First-principles data

At the r2SCAN level, rhombohedral CdZn₆S₇ in No. 160 shows a frequency of the lowest Γ-point optical mode (negative values denote imaginary frequencies) of 31.74 cm⁻¹.
At the LDA level, cubic cobalt phosphoselenide (CoPSe) in No. 198 shows a frequency of the lowest Γ-point optical mode (negative values denote imaginary frequencies) of 163.2 cm⁻¹.
According to PBEsol, monoclinic Mg₆SSe₂Te₃ in No. 6 has a frequency of the lowest Γ-point optical mode (negative values denote imaginary frequencies) of 36.08 cm⁻¹, a mean electronic dielectric constant ε∞ of 5.232 and an orientationally averaged refractive index in the long-wavelength limit of 2.288.
According to HSE06, tetragonal BeGaAlTe₄ in No. 82 (+1.6% isotropic strain within the (001) plane) has a frequency of the lowest Γ-point optical mode (negative values denote imaginary frequencies) of 73.16 cm⁻¹.
According to r2SCAN, AuGeBi in P3m1 has a frequency of the lowest Γ-point optical mode (negative values denote imaginary frequencies) of 68.67 cm⁻¹.
According to r2SCAN, Zr5Zn in P-62m (+1.5% shear strain between [1-100] and [11-20]) has a frequency of the lowest Γ-point optical mode (negative values denote imaginary frequencies) of 70.28 cm⁻¹.
At the PBEsol level, HfZr3C2N2 in Pmmm shows a frequency of the lowest Γ-point optical mode (negative values denote imaginary frequencies) of 143.1 cm⁻¹, a total EPC strength λ of 0.434 and an electronic MFP λe (T = 300 K) of 9.544 nm.
According to PET-OMat-S (machine-learned potential), monoclinic Sr₂Ca₃Ir₂ in No. 12 has a frequency of the lowest Γ-point optical mode (negative values denote imaginary frequencies) of 56.24 cm⁻¹.
According to HSE06, monoclinic scandium niobate (ScNbO₄) in No. 12 has a frequency of the lowest Γ-point optical mode (negative values denote imaginary frequencies) of 85.16 cm⁻¹.
According to PBEsol, hexagonal KSrCO₃F in No. 187 has a frequency of the lowest Γ-point optical mode (negative values denote imaginary frequencies) of 60.14 cm⁻¹.
According to r2SCAN, orthorhombic Co₄HfNbSi₄ in No. 65 (uniaxially strained by +2.4% along [100]) has a frequency of the lowest Γ-point optical mode (negative values denote imaginary frequencies) of 113.6 cm⁻¹.
At the PBEsol level, orthorhombic Ga₂AlSb₂As in No. 20 shows a frequency of the lowest Γ-point optical mode (negative values denote imaginary frequencies) of 54.33 cm⁻¹.
According to PBEsol, tetragonal LaIrRhAs₂ in No. 129 has a frequency of the lowest Γ-point optical mode (negative values denote imaginary frequencies) of 70.23 cm⁻¹.
According to r2SCAN, cubic In₃Ga in No. 221 (at the lattice parameters of Mg₃Ga) has a frequency of the lowest Γ-point optical mode (negative values denote imaginary frequencies) of 71.43 cm⁻¹.
According to MACE-MPA-0+D3(BJ) (machine-learned potential), monoclinic In₂GaAlAs₃P in No. 8 has a frequency of the lowest Γ-point optical mode (negative values denote imaginary frequencies) of 52.16 cm⁻¹.
At the r²SCAN+D3(BJ) level, monoclinic GaBrI₂ in No. 12 shows a frequency of the lowest Γ-point optical mode (negative values denote imaginary frequencies) of 23.52 cm⁻¹.
According to HSE06, hexagonal ScHfN₂ in No. 194 has a frequency of the lowest Γ-point optical mode (negative values denote imaginary frequencies) of 78.92 cm⁻¹.
At the PET-OMat-S (machine-learned potential) level, orthorhombic Cu₂SnTe₃ in No. 44 (under 4.5 GPa pressure) shows a frequency of the lowest Γ-point optical mode (negative values denote imaginary frequencies) of 34.57 cm⁻¹.
According to PBEsol, spinel CdIn2O4 in Fd-3m (-0.5% uniaxial strain along [001]) has a frequency of the lowest Γ-point optical mode (negative values denote imaginary frequencies) of 81.28 cm⁻¹.
At the PET-OMAD-S (machine-learned potential) level, monoclinic Na₂MgTiTe₄ in No. 10 shows a frequency of the lowest Γ-point optical mode (negative values denote imaginary frequencies) of 39.38 cm⁻¹.
According to PET-OMat-S (machine-learned potential), tetragonal MnFe₃Pt in No. 107 has a frequency of the lowest Γ-point optical mode (negative values denote imaginary frequencies) of 109.7 cm⁻¹.
According to PBEsol, tetragonal MnPb₂ in No. 140 has a frequency of the lowest Γ-point optical mode (negative values denote imaginary frequencies) of 52.34 cm⁻¹.
At the MACE-MPA-0 (machine-learned potential) level, rhombohedral SrInGaSnO₆ in No. 146 shows a frequency of the lowest Γ-point optical mode (negative values denote imaginary frequencies) of 115.1 cm⁻¹.
According to r2SCAN, PbSnSe2 in P4/mmm (-1.6% biaxial strain in the (001) plane) has a frequency of the lowest Γ-point optical mode (negative values denote imaginary frequencies) of -70.37 cm⁻¹.
At the PET-MAD-S 1.6+D3(BJ) (machine-learned potential) level, KClF2 in C2/m (remark: doubtful: it relaxed to a cell whose proportions differ from the given one's by over 8%) shows a frequency of the lowest Γ-point optical mode (negative values denote imaginary frequencies) of 128.9 cm⁻¹.
According to r2SCAN, VAu4 in I4/mmm has a frequency of the lowest Γ-point optical mode (negative values denote imaginary frequencies) of 40.28 cm⁻¹.
According to HSE06, monoclinic B₂PSb in No. 12 has a frequency of the lowest Γ-point optical mode (negative values denote imaginary frequencies) of -215.1 cm⁻¹.
According to r²SCAN+D3(BJ)-ATM, trigonal Al₂WO₆ in No. 162 (-2.4% isotropic strain within the (0001) plane) has a frequency of the lowest Γ-point optical mode (negative values denote imaginary frequencies) of 278.1 cm⁻¹, a mean electronic dielectric constant ε∞ of 4.815, an orientationally averaged refractive index in the long-wavelength limit of 2.194 and a double refraction (ne − no) of 0.193.
At the r²SCAN+D3(BJ) level, rhombohedral YNiNS in No. 166 shows a frequency of the lowest Γ-point optical mode (negative values denote imaginary frequencies) of 46.50 cm⁻¹.
According to r²SCAN+D3(BJ)-ATM, monoclinic InGaSTe₂ in No. 9 has a frequency of the lowest Γ-point optical mode (negative values denote imaginary frequencies) of 39.57 cm⁻¹, a mean electronic dielectric constant ε∞ of 7.435 and an orientationally averaged refractive index in the long-wavelength limit of 2.727.
At the LDA level, monoclinic PbSiGe₂ in No. 12 (uniaxially strained by +3% along [010]) shows a frequency of the lowest Γ-point optical mode (negative values denote imaginary frequencies) of 38.20 cm⁻¹.
According to PBEsol, MgYCuZn in F-43m (on the lattice of MgScCuZn) has a frequency of the lowest Γ-point optical mode (negative values denote imaginary frequencies) of 127.7 cm⁻¹.